formula & symmetry & theory & result \\
\hline
orthorhombic Y$_{4}$N$_{2}$S$_{3}$ & Pnnm, No. 58 & r2SCAN & mean Bader effective charge Q$_{B}$ of Y 2.01 e; mean Bader effective charge Q$_{B}$ of N -1.84 e; mean Bader effective charge Q$_{B}$ of S -1.45 e \\
monoclinic ordered Cs$_{0.4}$Na$_{0.6}$Br & C2/m, No. 12 & HSE06 & computed min. direct gap 5.042 eV \\
cubic germanium telluride (110)/cubic lutetium titanate (110) junction & - & r2SCAN+rVV10 & separation work 0.53 J m-2; d$_{min}$ (film–substrate) 1.83 Å; interface dipole 1.07 eV \\
orthorhombic ZrZnIn & Amm2, No. 38 & r2SCAN & zirconium 4d density of states at the Fermi energy per eV per zirconium atom 0.89; zinc 3d density of states at the Fermi energy per eV per zinc atom 0.012; indium 5s density of states at the Fermi energy per eV per indium atom 0.011; indium 5p density of states at the Fermi energy per eV per indium atom 0.23 \\